DFT results

[DFT-r2SCAN] LiGeBS4 (space group I-4, no. 82): bulk modulus divided by modulus of rigidity = 1.79, vl = 5.48 km/s, S-wave velocity VS = 3.10 km/s, Debye velocity = 3.45 km/s, θD = 384 K, κ_min = 0.91 W m⁻¹ K⁻¹
[r2SCAN+rVV10 and r2SCAN] ordered Hg0.5Zn0.5Se (space group Pmn21, no. 31) (remark: signs depend on the cell's orientation): d15 coefficient = 13.3 pC/N, d24 coefficient = 12.4 pC/N, d31 coefficient = 3.8 pC/N, d32 coefficient = 2.0 pC/N, d33 coefficient = -5.1 pC/N
[DFT-r2SCAN] V2Al (space group I4/mmm, no. 139): volume = 14.1 Å^3/atom
[DFT-r2SCAN] IrPdIn2 (space group P4/mmm): volume = 17.1 Å^3/atom